First-principles data

## CaPd₃Bi intermetallic (Imma)
r²SCAN results
distance to the convex hull: 75 meV atom⁻¹
cohesive energy E_c: 3.82 eV atom⁻¹
DOS at the Fermi level: 0.33 per eV per atom
unrenormalised electronic heat capacity coefficient: 3.95 mJ/(mol K²)
volumetric mass density: 9.21 g/cm^3
ΔH_f (incl. SOC): -0.460 eV atom⁻¹

## Lu₃Ni₈Al intermetallic (P6₃/mmc)
r²SCAN results
distance to the convex hull: 13 meV atom⁻¹
cohesive energy E_c: 4.95 eV atom⁻¹
DOS at the Fermi level: 0.72 per eV per atom
unrenormalised electronic heat capacity coefficient: 20.4 mJ/(mol K²)
volumetric mass density: 10.17 g/cm^3

## BaCrS3 (Pnma)
r²SCAN results
distance to the convex hull: 86 meV atom⁻¹
cohesive energy E_c: 4.33 eV atom⁻¹
DOS at the Fermi level: 0.29 per eV per atom
unrenormalised electronic heat capacity coefficient: 3.45 mJ/(mol K²)
volumetric mass density: 4.29 g/cm^3

## hafnium silicide (Hf₅Si₃) (I4/mcm)
r²SCAN results
distance to the convex hull: 79 meV atom⁻¹
cohesive energy E_c: 6.47 eV atom⁻¹
DOS at the Fermi level: 0.95 per eV per atom
unrenormalised electronic heat capacity coefficient: 17.92 mJ/(mol K²)
volumetric mass density: 11.11 g/cm^3
ΔH_f (incl. SOC): -0.748 eV atom⁻¹
lab value: Hf5Si3 (D8_8, P63/mcm): density 10.8 g/cm³ (possibly stabilised by C, N, O or B impurities, X-ray density); Hf5Si3 (P63/mcm): formation enthalpy -559 kJ/mol, or -0.724 eV/atom (298 K)

## yttrium manganese germanide (YMnGe₃) (P6₃/mmc)
r²SCAN results
distance to the convex hull: 116 meV atom⁻¹
cohesive energy E_c: 4.18 eV atom⁻¹
DOS at the Fermi level: 0.41 per eV per atom
unrenormalised electronic heat capacity coefficient: 4.80 mJ/(mol K²)
volumetric mass density: 6.42 g/cm^3

## V₆Mo₅Mn intermetallic (Immm)
r²SCAN results
distance to the convex hull: 26 meV atom⁻¹
cohesive energy E_c: 5.07 eV atom⁻¹
DOS at the Fermi level: 0.64 per eV per atom
unrenormalised electronic heat capacity coefficient: 18.1 mJ/(mol K²)
volumetric mass density: 8.25 g/cm^3

## strontium manganese aluminum oxide (Sr₃Mn₂AlO₉) (P-3m1)
r2SCAN+U results
distance to the convex hull: 38 meV atom⁻¹
DOS at the Fermi level: 0.29 per eV per atom
unrenormalised electronic heat capacity coefficient: 10.2 mJ/(mol K²)
volumetric mass density: 5.48 g/cm^3

## BaAg intermetallic (Cmcm)
r²SCAN results
distance to the convex hull: 5 meV atom⁻¹
cohesive energy E_c: 2.71 eV atom⁻¹
DOS at the Fermi level: 0.75 per eV per atom
unrenormalised electronic heat capacity coefficient: 3.54 mJ/(mol K²)
volumetric mass density: 5.59 g/cm^3
lab value: BaAg (FeB type, Pnma): density 5.68 g/cm³ (X-ray diffraction)